First-principles data

- C11b moly disilicide(110) surface, slab: large: RPBE RPBE adsorption energy of F -0.76 eV